Calculated properties

Formula  Symmetry  Case  Theory  Remark  Result
tetragonal CePd2As2  I4/mmm, No. 139  -  DFT (r2SCAN)  -  average QTAIM atomic volume of Ce 21.0 Å³; average QTAIM atomic volume of Pd 18.1 Å³; average QTAIM atomic volume of As 19.4 Å³
HgSbAs  P3m1, trigonal  -  DFT (PBEsol)  -  bulk modulus B<sub>0</sub> 41 GPa
CaTi<sub>2</sub>S<sub>4</sub> (calcium titanium sulfide)  C2/m, monoclinic  -  DFT (r2SCAN)  -  MFA critical temperature T<sub>c</sub> 713 K; θ<sub>CW</sub> 713 K; bandwidth of the spin-wave dispersion 742 meV
Zr6Ni2N  C2/m  -  DFT (r2SCAN)  -  average Zr Bader charge 0.99 e; average Ni Bader charge -1.99 e; average N Bader charge -1.96 e
hP12-WB2  P63/mmc  -  LAK  -  stiffness matrix element C33 685 GPa; stiffness matrix element C44 226 GPa; stiffness matrix element C66 238 GPa
Cs<sub>2</sub>Ge<sub>2</sub>Se<sub>5</sub>  C2/c, monoclinic  (0 1 0) surface, top layer Se, then 2 Se, from the bulk band edges  hybrid DFT (HSE06)  -  E<sub>vac</sub> − E<sub>VBM</sub> 5.48 eV
Mn<sub>3</sub>O<sub>5</sub> (manganese oxide)  P-1, triclinic  -  hybrid DFT (HSE06)  -  calculated min. direct gap 0.22 eV
melt-quenched amorphous H<sub>48</sub>Si<sub>30</sub>C<sub>17</sub>N<sub>5</sub> (mass density 2.214 g cm⁻³)  -  -  r2SCAN+rVV10  a learned potential made the glass; this method failed its lab check; its conductivities tend to be low  Allen–Feldman thermal conductivity κ<sub>AF</sub> at 300 K 0.841 W/m-K; D<sub>th</sub> at 300 K 0.411 mm²/s
WVO<sub>4</sub> (tungsten vanadium oxide)  I4<sub>1</sub>md, tetragonal  (1 1 0) surface, slab thickness = 4.7 Å  DFT (PBEsol)  -  largest single-site spin moment (m<sub>max</sub>) 0.983 Bohr magnetons
La<sub>3</sub>SeI<sub>7</sub>  P3m1, trigonal  -  r2SCAN+rVV10  -  main component V<sub>zz</sub> of the EFG tensor at La 3.38 ×10²¹ V/m²; EFG asymmetry parameter η at the La site 0.78; magnitude of C<sub>Q</sub>(La) 16.9 MHz; maximum lanthanum nuclear quadrupole resonance (NQR) frequency 3.38 MHz; main component V<sub>zz</sub> of the EFG tensor at Se 1.89 ×10²¹ V/m²; EFG asymmetry parameter η at the Se site 0.00
CaY<sub>2</sub>O<sub>4</sub> (calcium yttrium oxide)  Cmcm, orthorhombic  magnesium at the yttrium position, growth conditions giving the lowest defect formation energy  r2SCAN with HSE06 band edges  -  formation energy in the +2 charge state with the Fermi level at the valence band maximum 0.74 eV; formation energy in the 0 charge state with the Fermi level at the valence band maximum 1.55 eV; formation energy in the -1 charge state with the Fermi level at the valence band maximum 2.70 eV
Ho-Rh-Bi compound Ho<sub>6</sub>RhBi<sub>2</sub>  P-62m, hexagonal  -  r2SCAN+rVV10  -  minimum holmium–rhodium bond distance d<sub>min</sub> 2.84 Å; minimum holmium–bismuth bond distance d<sub>min</sub> 3.23 Å